Compound; Symmetry; Functional; Remark; Mean Gruneisen parameter ⟨γ⟩ (300 K)
SrSc2ZrO6; P-3m1, #164; DFT-PBEsol; doubtful: two programs disagree under PBEsol; 1.461